Computed values

r²SCAN run on skutterudite Co₂Sn₃Se₃ finished: Bader partial charge averaged over Co sites = -0.01 e, Bader partial charge averaged over Sn sites = 0.68 e, Bader partial charge averaged over Se sites = -0.67 e
r2SCAN+rVV10 run on CsBe₂Cl₅ (space group C2, #5) finished: Bader partial charge averaged over Cs sites = 0.89 e, Bader partial charge averaged over Be sites = 1.72 e, Bader partial charge averaged over Cl sites = -0.87 e
r²SCAN run on RhTi₂Se₄ (space group C2/m, #12) finished: Bader partial charge averaged over Rh sites = 0.22 e, Bader partial charge averaged over Ti sites = 1.60 e, Bader partial charge averaged over Se sites = -0.85 e
r²SCAN run on Pd₇GaGe₂ (space group I4/mmm, #139) finished: Bader partial charge averaged over Pd sites = -0.24 e, Bader partial charge averaged over Ga sites = 0.66 e, Bader partial charge averaged over Ge sites = 0.51 e
r2SCAN+rVV10 run on RbAgS₃ (space group C2/c, #15) finished: Bader partial charge averaged over Rb sites = 0.84 e, Bader partial charge averaged over Ag sites = 0.34 e, Bader partial charge averaged over S sites = -0.39 e
r²SCAN run on NiAuS₂ (space group P6₃/mmc, #194) finished: Bader partial charge averaged over Ni sites = 0.79 e, Bader partial charge averaged over Au sites = 0.16 e, Bader partial charge averaged over S sites = -0.47 e
r²SCAN run on Ba₄Ir (space group Fdd2, #43) finished: Bader partial charge averaged over Ba sites = 0.55 e, Bader partial charge averaged over Ir sites = -2.20 e
r2SCAN+rVV10 run on Ag₄CuSe₄ (space group P1, #1) finished: Bader partial charge averaged over Ag sites = 0.34 e, Bader partial charge averaged over Cu sites = 0.49 e, Bader partial charge averaged over Se sites = -0.46 e
r2SCAN+rVV10 run on CdInIBr4 (space group C2/m) finished: Bader partial charge averaged over Cd sites = 0.93 e, Bader partial charge averaged over In sites = 1.45 e, Bader partial charge averaged over I sites = -0.37 e, Bader partial charge averaged over Br sites = -0.50 e
r²SCAN run on GdCuO₂ (space group P6₃/mmc, #194) finished: Bader partial charge averaged over Gd sites = 2.15 e, Bader partial charge averaged over Cu sites = 0.54 e, Bader partial charge averaged over O sites = -1.34 e
r²SCAN run on LaRuAl₄Ge₂ (space group P4/mmm, #123) finished: Bader partial charge averaged over La sites = 1.46 e, Bader partial charge averaged over Ru sites = -4.56 e, Bader partial charge averaged over Al sites = 1.67 e, Bader partial charge averaged over Ge sites = -1.80 e
r2SCAN+rVV10 run on Cs₂Pb₂S₃ (space group P2₁/c, #14) finished: Bader partial charge averaged over Cs sites = 0.79 e, Bader partial charge averaged over Pb sites = 0.86 e, Bader partial charge averaged over S sites = -1.10 e
r²SCAN run on Sc₄BBr₃Cl₂ (space group C2/m, #12) finished: Bader partial charge averaged over Sc sites = 1.60 e, Bader partial charge averaged over B sites = -2.50 e, Bader partial charge averaged over Br sites = -0.78 e, Bader partial charge averaged over Cl sites = -0.78 e
r²SCAN run on K2NiF4-type dicalcium germanate finished: Bader partial charge averaged over Ca sites = 1.59 e, Bader partial charge averaged over Ge sites = 2.57 e, Bader partial charge averaged over O sites = -1.44 e
r²SCAN run on Sc2Hf3Zn2 (space group R3m) finished: Bader partial charge averaged over Sc sites = 1.41 e, Bader partial charge averaged over Hf sites = -0.06 e, Bader partial charge averaged over Zn sites = -1.33 e
r2SCAN+rVV10 run on K₂AgBi (space group Cmcm, #63) finished: Bader partial charge averaged over K sites = 0.74 e, Bader partial charge averaged over Ag sites = -0.35 e, Bader partial charge averaged over Bi sites = -1.12 e